formula, symmetry, theory, remark, magnetic moment per formula unit [μB]
Ti2Ni5Pt, "C2/c, No. 15", DFT (r2SCAN), -, 0.00
K3MoO3(PO4), "C2/m, No. 12", DFT (r2SCAN), -, 0.00
NaMnGe3O8, "P-1, No. 2", PBE+U, another spin order may be lower, 4.00
GeAsH3Br4, "P2_1, No. 4", r²SCAN+D4, -, 0.00